Calculated properties

* O9 Os1 P3 in P-1, triclinic: r²SCAN net magnetic moment 0.00 μB/formula unit
* B1 Pt3 in P6/mmm, hexagonal: r²SCAN net magnetic moment 0.00 μB/formula unit
* S4 V1 Zr1 in I-4, tetragonal: HSE (remark: another spin order may be lower) net magnetic moment 1.00 μB/formula unit
* calcium thiogallate in Cccm, orthorhombic: r2SCAN+rVV10 net magnetic moment 0.00 μB/formula unit